Simulation summary

Crystal, Symmetry, Functional, Bulk modulus [GPa]
LaYS2F2, P4mm, DFT-r2SCAN, 105